HgCr2Se4 (Fd-3m) by r2SCAN => volume of the unit cell 1270 Å³, number of atoms in the cell 56
MoZrS4 (Pm) by HSE06+D3(BJ) => unit cell volume 110.9 Å³, number of formula units Z 1, volume per atom 18.48 Å³
Bi3Sr2Rb5 (I4/mmm) by PET-OMat-S (machine-learned potential) => unit cell volume 987.4 Å³, number of formula units Z 2
Rh3Al4 (C2/m) by BEEF-vdW => unit cell volume (14 atoms) 210.6 Å³